Computed values

TaRu in P4/mmm
functional: r2SCAN
cell volume V: 31.44 Å³
number of formula units Z: 1

Ge1 Ni1 Zn1 in F-43m, cubic
functional: r2SCAN
cell volume V: 174.8 Å³
number of formula units Z: 4